## CuMgTeSe₃O₁₀ (space group P-1)
r2SCAN+U+rVV10 results
E_exf: 28.9 meV/Å^2
exfoliation energy excluding the vdW contribution: 12.6 meV/Å^2

## Al₂CrTe₄ (space group P-3m1)
r2SCAN+rVV10 results
E_exf: 15.4 meV/Å^2

## Nb3Te2 (space group I4/mmm)
r2SCAN+rVV10 results
E_exf: 29.2 meV/Å^2
exfoliation energy: 72 meV per atom
Fermi-level DOS of the isolated layer: 0.53 per eV per atom
work function of the layer: 3.90 eV
monolayer thickness t (top to bottom atomic plane): 5.97 Å

## Bi₂NiF₈ (space group C2/m)
r2SCAN+U+rVV10 results
E_exf: 23.4 meV/Å^2
exfoliation energy: 74 meV per atom
single-layer ionization energy (IE): 8.62 eV

## TiS₂ (space group R3m)
r2SCAN+rVV10 results
E_exf: 20.4 meV/Å^2
exfoliation energy excluding the vdW contribution: 4.29 meV/Å^2

## Cr3VTe8 (space group P-1)
r2SCAN+rVV10 results
E_exf: 22.2 meV/Å^2
exfoliation energy: 90 meV per atom
exfoliation energy for a more favorable stacking order: 24.6 meV/Å^2
Fermi-level DOS of the isolated layer: 0.21 per eV per atom
work function of the layer: 5.37 eV

## Ni(NO₃)₂·2H₂O (space group P2₁/c)
r2SCAN+U+rVV10 results
E_exf: 31.8 meV/Å^2
exfoliation energy: 51 meV per atom
exfoliation energy of the unrelaxed monolayer: 40.3 meV/Å^2
single-layer ionization energy (IE): 7.34 eV

## NaOH (space group Cmcm)
r2SCAN+rVV10 results
E_exf: 19.4 meV/Å^2
exfoliation energy: 36 meV per atom
single-layer ionization energy (IE): 4.36 eV
monolayer electron affinity: 0.94 eV
monolayer thickness t (top to bottom atomic plane): 4.52 Å

## NpO₂(SeO₃) (space group P2₁/m)
r2SCAN+rVV10 results
E_exf: 25.7 meV/Å^2
exfoliation energy: 71 meV per atom
single-layer ionization energy (IE): 6.67 eV

## TiNb₆Se₁₃ (space group Pm)
r2SCAN+rVV10 results
E_exf: 6.8 meV/Å^2

## VWSb (space group I4/mmm)
r2SCAN+rVV10 results
E_exf: 34.0 meV/Å^2
exfoliation energy: 58 meV per atom
exfoliation energy for a more favorable stacking order: 42.8 meV/Å^2
Fermi-level DOS of the isolated layer: 0.43 per eV per atom
work function of the layer: 4.64 eV

## BiO(NO₃) (space group Aem2)
r2SCAN+rVV10 results
E_exf: 19.7 meV/Å^2
exfoliation energy: 27 meV per atom
single-layer ionization energy (IE): 8.55 eV